ZrNBr/HfNBr vdW heterojunction; r2SCAN+rVV10 with HSE06 band edges (remark: this method failed a lab check: barrier for holes); valence band offset of the bottom layer with respect to the top layer: 0.0149 eV
InSe/CdI2 vdW heterojunction; r2SCAN+rVV10 with HSE06 band edges (remark: this method failed a lab check: barrier for holes); valence band offset of the bottom layer with respect to the top layer: -0.211 eV
Bi2Se3/GeH vdW heterojunction; r2SCAN+rVV10 with HSE06 band edges (remark: unreliable, as it has next to no gap; this method failed a lab check: barrier for holes); valence band offset of the bottom layer with respect to the top layer: 1.21 eV
antimonene/InSe vdW heterojunction; r2SCAN+rVV10 with HSE06 band edges (remark: this method failed a lab check: barrier for holes); valence band offset of the bottom layer with respect to the top layer: -1.50 eV